Calculated properties

## CdHg2Zn3S6 (Pmm2)
PBEsol results
minimum optical phonon frequency ω_min at the Γ point (imaginary modes negative): 23.56 1/cm

## 2H-molybdenum disulfide (P6_3/mmc), (Ti(Mo) + C(S)) complex
HSE06 results
(0/-) defect level above the top of the valence band: 0.27 eV
(0/-) defect level below the bottom of the conduction band: 1.17 eV
(-/2-) defect level above the top of the valence band: 0.82 eV
(-/2-) defect level below the bottom of the conduction band: 0.62 eV

## monoclinic Ni5Rh5Ir2 (C2/m)
r²SCAN results
DOS at the Fermi level: 1.31 per eV per atom

## tetragonal BaAu4In2 (I4/mcm)
r²SCAN results
width of the hyperbolic frequency range: 0.00 eV
average interband ε₂ between 800 and 2500 nm: 22

## monoclinic Na2CuZnF6 (P2_1/c)
r²SCAN results
net magnetic moment μ: 0.10 Bohr magnetons per atom

## tetragonal NbPdPt (I4mm)
AM05 results
calculated energy gap: 0.00 eV

## Se3S5 (P1)
rev-vdW-DF2 results
ΔEf: 0.03 eV atom⁻¹

## tetragonal Ba2Pt4CuGe3 (P-4m2)
r²SCAN results
mass density: 10.8 g/cm3

## anatase TiO2 (I41/amd), Ce on Ti's site, in the growth that favours it most
r2SCAN with HSE06 band edges results
E_f(q = 0, EF = E_VBM): 1.95 eV

## monoclinic Sn3STe2 (C2/m), using the Ge3STe2 cell parameters
PBEsol results
calculated energy gap: 0.00 eV

## monoclinic Sn4TeSe2S (P2/m)
r2SCAN+SOC results
remark: The undoped crystal's own electrons and holes change the coefficient by 10 μV/K or more up to 10¹⁹ per cm³ at 300 K, up to 10²⁰ at 600 K and up to 10²⁰ at 900 K, and the second set's often at heavier doping and lower temperature too. Those values, of which some even have their sign reversed, hang on the overlap, and on giving electrons and holes the same relaxation time. r2SCAN can close a real gap. HSE06 gives these bands no gap
electrical conductivity per relaxation time σ/τ of the undoped material in its most conductive direction at 300 K: 12 ×10¹⁸ per Ω m s
electrical conductivity per relaxation time σ/τ of the undoped material in its most conductive direction at 600 K: 15 ×10¹⁸ per Ω m s
electrical conductivity per relaxation time σ/τ of the undoped material in its most conductive direction at 900 K: 21 ×10¹⁸ per Ω m s
undoped electrical conductivity over relaxation time along the second principal axis at 300 K: 12 ×10¹⁸ per Ω m s
undoped electrical conductivity over relaxation time along the second principal axis at 600 K: 15 ×10¹⁸ per Ω m s
undoped electrical conductivity over relaxation time along the second principal axis at 900 K: 21 ×10¹⁸ per Ω m s

## rhombohedral Y3Ag3TeS8 (R-3m)
r2SCAN+SOC results
σa/τ (undoped, 900 K): 0.00079 ×10¹⁸ per Ω m s
ratio of c-axis electrical conductivity to relaxation time at 900 K without doping: 0.00051 ×10¹⁸ per Ω m s

## MnGeO4 (Cmmm), temperature: 300
r²SCAN results
four-phonon scattering fraction for heat-carrying modes at 300 K from the Boltzmann transport equation with r2SCAN: 3.4 %
phonon mean free path at 50% cumulative lattice thermal conductivity at 300 K (BTE, r2SCAN): 71.8 nm
κL(isotopically pure)/κL(natural) − 1 (r2SCAN, 300 K): 3.4 %

## orthorhombic Ti5Si2Bi2 (Cmce)
r²SCAN results
interband imaginary permittivity ε″ at 0.5 eV: 67
interband imaginary permittivity ε″ at 0.75 eV: 54
interband imaginary permittivity ε″ at 1 eV: 36
interband imaginary permittivity ε″ at 1.25 eV: 27
interband imaginary permittivity ε″ at 1.5 eV: 22
interband imaginary permittivity ε″ at 2 eV: 16

## triclinic C10H20Cl2CuN4O10 (P-1)
r2SCAN+rVV10 results
24 component of the elastic stiffness tensor in Voigt notation: -9.4 GPa
25 component of the elastic stiffness tensor in Voigt notation: -3.4 GPa
26 component of the elastic stiffness tensor in Voigt notation: 3.6 GPa
34 component of the elastic stiffness tensor in Voigt notation: -8.4 GPa
35 component of the elastic stiffness tensor in Voigt notation: 6.2 GPa
36 component of the elastic stiffness tensor in Voigt notation: -2.3 GPa

## rhombohedral Na3Tl2I5 (R-3m)
r2SCAN+rVV10 results
me*: 0.66 m₀

## cubic LaCeBe26 (F432)
r²SCAN results
ħω_p: 2.78 eV
rms band velocity at the Fermi level: 3.23 ×10⁵ m/s
ρ0λ product: 24.3 ×10⁻¹⁶ Ω m²

## orthorhombic CsAgNpS3 (Cmcm)
r2SCAN+rVV10 results
distance to the convex hull: 0.0 meV per atom
cohesive energy (E_coh): 4.48 eV atom⁻¹
mass density: 5.88 g/cm3

## tetragonal KMgAs (P4/nmm), (001) slab
r2SCAN+rVV10 results
specific surface energy: 0.25 J m-2

## SrSc2O4 (Fd-3m)
r²SCAN results
high-frequency dielectric constant ε∞ (r2SCAN): 3.83

## cubic La3YO6 (Ia-3)
r2SCAN+SOC results
valence-band spin splitting: 0.00 meV
valence-band spin-splitting coefficient α: 0.00 eV Å
conduction-electron spin splitting: 0.00 meV
spin-splitting strength α in the conduction band: 0.00 eV Å

## SrCa2Au6 (Immm)
r²SCAN results
σ_abs/V for a small spherical nanoparticle in water at λ = 400–700 nm: 22 μm²/μm³
σ_abs/V for a small spherical nanoparticle in water at λ = 700–1350 nm: 9.2 μm²/μm³

## rhombohedral Mg6RuZn12 (R-3)
r²SCAN results
⟨q_Bader⟩(Mg): 1.55 e
⟨q_Bader⟩(Ru): -2.08 e
⟨q_Bader⟩(Zn): -0.60 e

## monoclinic Ti3V5O16 (Cm)
r2SCAN+U results
number of 3d electrons per titanium atom in filled states: 1.9
occupied Ti 3d band center relative to the valence band maximum: -4.60 eV
number of 3d electrons per vanadium atom in filled states: 2.9
occupied V 3d band center relative to the valence band maximum: -3.65 eV
number of 2p electrons per oxygen atom in filled states: 4.8
occupied O 2p band center relative to the valence band maximum: -3.87 eV